Calculated properties

Task: estimate the r2SCAN meta-GGA result for ScCu9Sn2 (space group R-3m, No. 166).
Answer: theoretical VBM–CBM gap 0.0 eV

Task: estimate the HSE06 hybrid DFT result for AgTi4(PO4)6 (space group P-1, No. 2).
Answer: theoretical VBM–CBM gap 1.2 eV

Task: estimate the r2SCAN meta-GGA result for CrFeB2 (space group Pmc2_1, No. 26).
Answer: theoretical VBM–CBM gap 0.0 eV

Q: What does GW (G₀W₀@r²SCAN) give for Ca6TiO8 (space group Fm-3m, No. 225)?
A: The theoretical VBM–CBM gap is 6.1 eV.

Task: estimate the r2SCAN meta-GGA result for CsCN (space group R3m).
Answer: theoretical VBM–CBM gap 5.2 eV

Task: estimate the HSE06 hybrid DFT result for CaHf6TiCo6PtSb7As (space group R3m, No. 160).
Answer: theoretical VBM–CBM gap 0.5 eV

Q: What does r²SCANh give for K2Ag4S3 (space group C2/m, No. 12)?
A: The theoretical VBM–CBM gap is 0.9 eV.

Q: What does HSE06 hybrid DFT give for K2NaGaP2 (space group Ibam, No. 72)?
A: The theoretical VBM–CBM gap is 2.3 eV.

Q: What does HSE06 hybrid DFT give for NaAsTeO6 (space group P-31c, No. 163)?
A: The theoretical VBM–CBM gap is 4.8 eV.

Task: estimate the HISS result for Au2AgZn (space group Fm-3m, No. 225) (at 16 gigapascals).
Answer: theoretical VBM–CBM gap 0.0 eV

Q: What does rVV10+SOC give for Cu2WBr6 (space group R-3) (remark: doubtful: a missing or small moment may come from starting with too little spin, or none)?
A: The theoretical VBM–CBM gap is 0.0 eV.

Q: What does r²SCAN+D3(BJ)-ATM give for Nb5Bi (space group Cmmm, No. 65)?
A: The theoretical VBM–CBM gap is 0.0 eV.